Simulation summary

Formula & Space group & System & Method & Result \\
\hline
ZnBaOSe & Cmcm & n-type carriers & r2SCAN+SOC & absolute Seebeck coefficient S(T = 600 K) at doping level N = 1e+18 cm⁻³ -498 uV/K; absolute Seebeck coefficient S(T = 600 K) at doping level N = 1e+19 cm⁻³ -305 uV/K; absolute Seebeck coefficient S(T = 600 K) at doping level N = 1e+20 cm⁻³ -138 uV/K \\
GaGeF5 & Immm & holes & HSE06+SOC & absolute Seebeck coefficient S(T = 600 K) at doping level N = 1e+18 cm⁻³ 748 uV/K; absolute Seebeck coefficient S(T = 600 K) at doping level N = 1e+19 cm⁻³ 550 uV/K; absolute Seebeck coefficient S(T = 600 K) at doping level N = 1e+20 cm⁻³ 352 uV/K; absolute Seebeck coefficient S(T = 600 K) at doping level N = 1e+21 cm⁻³ 162 uV/K \\